Calculations on CsBiTeO6 (P312) with r²SCAN yield an EFG V_zz (Cs) of -11.8 ×10²¹ V/m², a Cs quadrupolar asymmetry parameter η_Q of 0.00, a modulus of the cesium nuclear quadrupole coupling e²Qq/h of 0.981 MHz, a highest nuclear quadrupole resonance frequency of cesium of 0.210 MHz, an EFG V_zz (Bi) of 15.3 ×10²¹ V/m² and a Bi quadrupolar asymmetry parameter η_Q of 0.00.
Calculations on C6H5ClN2 (P-1) (at 6 GPa) with HSE06+BSE yield an E_B of the lowest-lying direct exciton of 0.689 eV and a spectral position of the lowest-energy bright exciton of 2.554 eV.
Calculations on a neutral Cu vacancy in TiNi4Cu (F-43m) (24-atom cell, from the pure elements) with r²SCAN yield an E_f of 1.94 eV.
Calculations on the copper cobalt oxide Cu2CoO3 (Pmmn, No. 59) with r²SCAN+U yield an rms atomic displacement of copper per Cartesian direction at 298 K of 0.081 angstrom, an rms atomic displacement of cobalt per Cartesian direction at 298 K of 0.082 angstrom and an rms atomic displacement of oxygen per Cartesian direction at 298 K of 0.086 angstrom.